DFT results

formula, theory, work of separation per unit area [J m⁻²], shortest nearest-neighbour distance across the interface [Å], work function of PtSb minus that of ZrTe2 [eV]
P63/mmc PtSb(10-11) on P-3m1 ZrTe2(0001), r²SCAN+rVV10, 0.78, 2.61, 0.02